Computed values

Li2GeN2 [#122] was studied in DFT (r2SCAN), where its volume equals 10.0 Å³/atom.
Within DFT (r2SCAN), MgInGaS4 [#82] (at 600 K) is found to have a lattice thermal conductivity of 3.7 W/(m K), an isotopically pure lattice thermal conductivity of 3.7 W/(m K), a lattice thermal conductivity in 100 nm grains of 2.4 W/(m K), a lattice thermal diffusivity of 2.2 mm²/s, an isochoric heat capacity of 1.70 MJ/(m³ K) and a heat capacity weighted anharmonic linewidth percent of frequency of 2.2.
LaYAl2 [#123] was studied in PET-OMat-S (machine-learned potential), where its elastic constant C44 equals 54.99 GPa and its Poisson's ratio (Hill average) equals 0.268.
GdRhZn [Pnma] was studied in DFT (r2SCAN), where its elastic constant (C11) equals 149 GPa, its elastic constant (C12) equals 87.9 GPa, its elastic constant (C13) equals 70.7 GPa, its elastic constant (C22) equals 129 GPa, its elastic constant (C23) equals 101 GPa and its elastic constant (C33) equals 157 GPa.
NiPt3Si4 [P21/m] was studied in DFT (r2SCAN), where its elastic constant (C44) equals 98.3 GPa, its elastic constant (C55) equals 112 GPa, its elastic constant (C66) equals 77.2 GPa, its elastic constant (C15) equals -1.0 GPa, its elastic constant (C25) equals -4.8 GPa and its elastic constant (C35) equals -2.0 GPa.
Within r2SCAN+rVV10, GaGeSb [#166] is found to have a nearest neighbours (Ga–Ga) of 2.44 Å, a nearest neighbours (Ge–Ge) of 2.54 Å and a nearest neighbours (Ga–Sb) of 2.61 Å.
Within r2SCAN+rVV10, scheelite-type HfGeO4(112) on top of hexagonal MoTe2(0001) is found to have a work of separation of 0.459 J/m², a shortest distance across of 3.04 Å and an interface dipole of 0.432 eV.
Within hybrid DFT (HSE06), Sc4RuPd2Zn [#166] is found to have an elastic constant C33 of 170.4 GPa, an elastic constant C44 of 54.25 GPa, a Poisson's ratio (Hill average) of 0.301, a longitudinal speed of sound in a polycrystal of 5.226 km/s, a transverse speed of sound in a polycrystal of 2.786 km/s and an elastic Debye temperature of 355.4 K.
Within MACE-MPA-0 (machine-learned potential), BiGaO3 [Cm] is found to have a lowest optical phonon at the zone centre (negative if imaginary) of 74.41 cm⁻¹.
Within r2SCAN+rVV10, GaC3NH12 [#160] is found to have an electron mass (in the ab plane) of 20 m_e and an electron mass (along c) of 0.82 m_e.
NH4La(C2O4)2 [P21/c] was studied in r2SCAN+rVV10, where its shear modulus equals 16.0 GPa, its Young's modulus equals 41.9 GPa, its Poisson ratio equals 0.31, its density equals 2.94 g/cm³, its hydrostatic bulk modulus equals 31.3 GPa and its universal anisotropy index equals 2.9.
Sb in place of Si at the interface of C49-TiSi2(021) on Si(110) (1.19×10¹⁴ per cm²) was studied in hybrid DFT (HSE06) (remark: the contact is strongly strained; the reference site may not be converged; an idealized interface; the same calculation in r2SCAN failed its lab check), where its segregation energy (from the interior of Si) equals -1.52 eV, its segregation energy (from the interior of C49-TiSi2) equals -1.55 eV and its partition energy (inside C49-TiSi2 less inside Si) equals 0.02 eV.